PBEsol+DMFT gives tetragonal NbRu6Si4W (#139) an electronic heat capacity coefficient γ of 11.83 mJ/(mol K²).
PBEsol+DMFT predicts that cubic AgPd4Sn (#216) has an electronic heat capacity coefficient γ of 8.412 mJ/(mol K²).
PBEsol+DMFT gives TiMoPtAl3 (Amm2) an electronic heat capacity coefficient γ of 4.164 mJ/(mol K²).
PBEsol+DMFT gives tetragonal ordered Co2Ge0.5Si0.5 (#123) an electronic heat capacity coefficient γ of 19.368 mJ/(mol K²).
PBEsol+DMFT gives monoclinic AuNi4 (#12) (same cell size and shape as Pt4Au) an electronic heat capacity coefficient γ of 140.05 mJ/(mol K²).
PBEsol+DMFT predicts that HfCo2Ga (Fm-3m) (-3% uniaxial strain along [111]) has an electronic heat capacity coefficient γ of 23.764 mJ/(mol K²).
PBEsol+DMFT gives orthorhombic BaKO6Ru2 (#47) (same cell size and shape as KBaTi2O6) an electronic heat capacity coefficient γ of 64.93 mJ/(mol K²).
PBEsol+DMFT predicts that D019 Co3W (+3% (10-10) biaxial strain) has an electronic heat capacity coefficient γ of 21.636 mJ/(mol K²).
PBEsol+DMFT gives orthorhombic Ga2MgPt4Ti (#38) (same cell size and shape as MgScPt4Ga2) an electronic heat capacity coefficient γ of 7.328 mJ/(mol K²).
PBEsol+DMFT gives HfZrNiCo (F-43m) (on the lattice of HfZrRuCo) an electronic heat capacity coefficient γ of 13.400 mJ/(mol K²).
PBEsol+DMFT predicts that TiPdGe (P-62m) has an electronic heat capacity coefficient γ of 2.715 mJ/(mol K²).
PBEsol+DMFT predicts that a (0001) film of RuIr2Co2 (about 10 Å thick (on the ordered crystal's own axes), with Cu for the outermost Ir) has an electronic heat capacity coefficient γ of 33.165 mJ/(mol K²).
PBEsol+DMFT gives trigonal NPbScTi (#164) an electronic heat capacity coefficient γ of 5.768 mJ/(mol K²).
PBEsol+DMFT predicts that IrNi7 (Fm-3m) (+3% uniaxial strain along [001], other dimensions held) has an electronic heat capacity coefficient γ of 88.48 mJ/(mol K²).
PBEsol+DMFT predicts that the tetragonal Ba2NiO4(001) surface (#139) (film 12.9 angstroms in thickness) has an electronic heat capacity coefficient γ of 5.523 mJ/(mol K²).
PBEsol+DMFT gives trigonal Co2Cu7Sn3 (#156) an electronic heat capacity coefficient γ of 25.02 mJ/(mol K²).
PBEsol+DMFT gives tetragonal MgNScV2 (#123) an electronic heat capacity coefficient γ of 16.205 mJ/(mol K²).
PBEsol+DMFT gives trigonal C6NbZr5 (#164) an electronic heat capacity coefficient γ of 7.93 mJ/(mol K²).
PBEsol+DMFT predicts that cubic Co4CuTa (#216) (+4.5% (001) biaxial strain) has an electronic heat capacity coefficient γ of 39.048 mJ/(mol K²).
PBEsol+DMFT predicts that Y3Co4As4 (Immm) has an electronic heat capacity coefficient γ of 19.04 mJ/(mol K²).
PBEsol+DMFT predicts that hexagonal ordered V2Ga0.5Al0.5N (#187) has an electronic heat capacity coefficient γ of 8.468 mJ/(mol K²).
When GeMn3 (phase not stated) is measured, the Sommerfeld coefficient is 22.48 mJ/(mol K²) (single crystal, fit over 2-15 K, low-temperature specific heat). PBEsol+DMFT gives hexagonal GeMn3 (#194) an electronic heat capacity coefficient γ of 76.80 mJ/(mol K²).
PBEsol+DMFT gives LiFe3C (Pm-3m) an electronic heat capacity coefficient γ of 81.45 mJ/(mol K²).
PBEsol+DMFT gives VMoS2Te2 (Cm) an electronic heat capacity coefficient γ of 25.266 mJ/(mol K²).